formula; functional; E_coh [eV atom⁻¹]; ρ [g/cm³]; DFT+SOC formation energy [eV atom⁻¹]
AuCd-type PtNb; r2SCAN meta-GGA; 6.75; 14.7; -0.685